Calculated properties

Q: What does r2SCAN with HSE06 band edges give for In_Ga in luzonite-type InGa3N4 (atomic chemical potentials pinned by the products of host decomposition)?
A: The defect formation energy ΔHD,q (q = 0, EF = EV) is 0.16 eV.

Task: estimate the r2SCAN with HSE06 band edges result for Zn_i in cubic Sc2O3 (optimal growth conditions for forming the defect) (remark: further charges may be stable).
Answer: defect formation energy ΔHD,q (q = +2, EF = EV) -3.26 eV, defect formation energy ΔHD,q (q = +1, EF = EV) 1.39 eV, defect formation energy ΔHD,q (q = 0, EF = EV) 5.51 eV, defect formation energy ΔHD,q (q = -1, EF = EV) 10.77 eV and defect formation energy ΔHD,q (q = -2, EF = EV) 15.89 eV

Q: What does r2SCAN with HSE06 band edges give for N_Al in ScAl3N4 (scandium aluminum nitride) in #8 (Wyckoff position 2a at (0.49, 0, 0.49), chemical potentials most favourable to the defect)?
A: The defect formation energy ΔHD,q (q = +2, EF = EV) is 3.53 eV, the defect formation energy ΔHD,q (q = +1, EF = EV) is 5.36 eV, the defect formation energy ΔHD,q (q = 0, EF = EV) is 6.80 eV, the defect formation energy ΔHD,q (q = -1, EF = EV) is 9.71 eV, the defect formation energy ΔHD,q (q = -3, EF = EV) is 17.20 eV and the defect formation energy ΔHD,q (q = -4, EF = EV) is 21.82 eV.

Q: What does r2SCAN+rVV10 with HSE06 band edges give for Dy_Mg in Mg2TeS in #156 (Wyckoff position 1a at (0, 0, 0), chemical potentials most favourable to the defect) (remark: further charges may be stable)?
A: The defect formation energy ΔHD,q (q = +1, EF = EV) is -1.13 eV, the defect formation energy ΔHD,q (q = 0, EF = EV) is 1.12 eV and the defect formation energy ΔHD,q (q = -1, EF = EV) is 4.23 eV.

Task: estimate the r2SCAN with HSE06 band edges result for Yb_Cd in AgCd2GaS4 (silver cadmium gallium sulfide) in #121 (optimal growth conditions for forming the defect).
Answer: defect formation energy ΔHD,q (q = +1, EF = EV) -0.17 eV and defect formation energy ΔHD,q (q = 0, EF = EV) 0.87 eV

Q: What does r2SCAN+rVV10 with HSE06 band edges give for F on Se's site in Cd3ZnSe4 in P-43m (in the growth that favours it most)?
A: The defect formation energy ΔHD,q (q = +1, EF = EV) is 0.00 eV and the defect formation energy ΔHD,q (q = -1, EF = EV) is 2.96 eV.

Q: What does r2SCAN with HSE06 band edges give for S_O in V2O3(SeO4)2 in #15 (Wyckoff position 8f (0.1, 0.11, 0.62), chemical potentials set by the host's decomposition products) (remark: further charges may be stable)?
A: The defect formation energy ΔHD,q (q = +1, EF = EV) is 3.48 eV and the defect formation energy ΔHD,q (q = 0, EF = EV) is 5.23 eV.

Task: estimate the r2SCAN with HSE06 band edges result for N on S's site in Ag2BeGeS4 in I-4 (in the growth that favours it most).
Answer: defect formation energy ΔHD,q (q = +1, EF = EV) 3.51 eV, defect formation energy ΔHD,q (q = 0, EF = EV) 2.79 eV and defect formation energy ΔHD,q (q = -1, EF = EV) 3.54 eV

Task: estimate the r2SCAN+rVV10 with HSE06 band edges result for Ag vacancy in Ag2InAlTe4 in I-4 (site 2c at 0 0.5 0.25, in the growth that favours it most).
Answer: defect formation energy ΔHD,q (q = 0, EF = EV) 0.65 eV and defect formation energy ΔHD,q (q = -1, EF = EV) 0.70 eV

Task: estimate the r2SCAN+rVV10 with HSE06 band edges result for Mg on Sc's site in YScSe3 in C2/m (site 2d at 0 0.5 0.5, in the growth that favours it most).
Answer: defect formation energy ΔHD,q (q = 0, EF = EV) 0.92 eV and defect formation energy ΔHD,q (q = -1, EF = EV) 0.93 eV

Q: What does r2SCAN+rVV10 with HSE06 band edges give for Cd_i in MgCd3Se4 (magnesium cadmium selenide) in #215 (optimal growth conditions for forming the defect) (remark: further charges may be stable)?
A: The defect formation energy ΔHD,q (q = 0, EF = EV) is 2.67 eV.

Task: estimate the r2SCAN with HSE06 band edges result for Se_As in TaRuAs (tantalum ruthenium arsenide) in #216 (optimal growth conditions for forming the defect).
Answer: defect formation energy ΔHD,q (q = +1, EF = EV) 0.47 eV and defect formation energy ΔHD,q (q = 0, EF = EV) 1.79 eV

Q: What does r2SCAN with HSE06 band edges give for N_Se in La3AgSiSe7 in #173 (6c site (0.11, 0.59, 0.72), most favorable growth conditions for this defect) (remark: further charges may be stable)?
A: The defect formation energy ΔHD,q (q = +3, EF = EV) is 2.95 eV, the defect formation energy ΔHD,q (q = +2, EF = EV) is 3.09 eV, the defect formation energy ΔHD,q (q = +1, EF = EV) is 2.80 eV and the defect formation energy ΔHD,q (q = -1, EF = EV) is 3.48 eV.

Task: estimate the r2SCAN with HSE06 band edges result for Er substituting for In in calcite-type indium orthoborate (under the most favorable growth conditions for the defect).
Answer: defect formation energy ΔHD,q (q = 0, EF = EV) 0.23 eV

Q: What does r2SCAN+rVV10 with HSE06 band edges give for Se on Sb's site in KSb in P21/c (site 4e at 0.32 0.6 0.29, in the growth that favours it most)?
A: The defect formation energy ΔHD,q (q = +1, EF = EV) is 0.68 eV, the defect formation energy ΔHD,q (q = 0, EF = EV) is 1.21 eV, the defect formation energy ΔHD,q (q = -1, EF = EV) is 2.00 eV, the defect formation energy ΔHD,q (q = -2, EF = EV) is 3.45 eV and the defect formation energy ΔHD,q (q = -3, EF = EV) is 4.96 eV.

Q: What does r2SCAN with HSE06 band edges give for Dy on In's site in Sc4In2O9 in P-3c1 (in the growth that favours it most) (remark: further charges may be stable)?
A: The defect formation energy ΔHD,q (q = 0, EF = EV) is 0.14 eV.